Mg5AlSn4 (space group P4/mmm) was studied in r²SCAN, where its product of resistivity and electron mean free path along the least favourable axis equals 15.3 ×10⁻¹⁶ Ω m².
Within r²SCAN, BaPdCuSb2 (space group #129) is found to have a product of resistivity and electron mean free path along the least favourable axis of 34.2 ×10⁻¹⁶ Ω m².
Within r²SCAN, Sc5Rh2Pt (space group I4/mcm) is found to have a product of resistivity and electron mean free path along the least favourable axis of 32.2 ×10⁻¹⁶ Ω m².
Ca3Ag3Zn2 (space group #63) was studied in r²SCAN, where its product of resistivity and electron mean free path along the least favourable axis equals 33.6 ×10⁻¹⁶ Ω m².
Within r²SCAN, Ru7IrO16 (space group #71) is found to have a product of resistivity and electron mean free path along the least favourable axis of 27.7 ×10⁻¹⁶ Ω m² and a current spin polarisation P of -29 %.
Within r2SCAN+rVV10, Ag2SbTe2Se (space group Cmc21) is found to have a product of resistivity and electron mean free path along the least favourable axis of 42.6 ×10⁻¹⁶ Ω m².
Rh3Zn3Ga (space group #65) was studied in r²SCAN, where its product of resistivity and electron mean free path along the least favourable axis equals 16.0 ×10⁻¹⁶ Ω m².
Within r²SCAN, La2ScHfPt2 (space group Ibam) is found to have a product of resistivity and electron mean free path along the least favourable axis of 17.4 ×10⁻¹⁶ Ω m².
Within r²SCAN, LaYPd2Ga2 (space group #164) is found to have a product of resistivity and electron mean free path along the least favourable axis of 13.0 ×10⁻¹⁶ Ω m².
Mg4Rh2Ag3 (space group #164) was studied in r²SCAN, where its product of resistivity and electron mean free path along the least favourable axis equals 16.8 ×10⁻¹⁶ Ω m².
LaPdPtGe2 (space group #129) was studied in r²SCAN, where its product of resistivity and electron mean free path along the least favourable axis equals 51.5 ×10⁻¹⁶ Ω m².
Within r²SCAN, SmGa6 (space group #125) is found to have a product of resistivity and electron mean free path along the least favourable axis of 68.3 ×10⁻¹⁶ Ω m².
Within r²SCAN, SrAuGa3 (space group #107) is found to have a product of resistivity and electron mean free path along the least favourable axis of 17.5 ×10⁻¹⁶ Ω m².
Within r²SCAN, CrCoGe (space group #194) is found to have a product of resistivity and electron mean free path along the least favourable axis of 11.1 ×10⁻¹⁶ Ω m².
Sc13Ag2 (space group P-1) was studied in r²SCAN, where its product of resistivity and electron mean free path along the least favourable axis equals 40.3 ×10⁻¹⁶ Ω m² and its current spin polarisation P equals -19 %.
LaMg9Pt2 (space group #141) was studied in r²SCAN, where its product of resistivity and electron mean free path along the least favourable axis equals 28.4 ×10⁻¹⁶ Ω m².
Within r2SCAN+rVV10, La6Si2PBr3 (space group #12) is found to have a product of resistivity and electron mean free path along the least favourable axis of 43.5 ×10⁻¹⁶ Ω m².
Within r²SCAN, MgFe4B4 (space group P42/n) is found to have a product of resistivity and electron mean free path along the least favourable axis of 210 ×10⁻¹⁶ Ω m².
La3ZnGa2 (space group P-3m1) was studied in r²SCAN, where its product of resistivity and electron mean free path along the least favourable axis equals 26.0 ×10⁻¹⁶ Ω m².
Within r²SCAN, CaZn2Sn2 (space group P21/m) is found to have a product of resistivity and electron mean free path along the least favourable axis of 151 ×10⁻¹⁶ Ω m².
Within r²SCAN, Zr4GeC3 (space group #194) is found to have a product of resistivity and electron mean free path along the least favourable axis of 20.6 ×10⁻¹⁶ Ω m².
Au6In3Al (space group P21/m) was studied in r²SCAN, where its product of resistivity and electron mean free path along the least favourable axis equals 18.5 ×10⁻¹⁶ Ω m².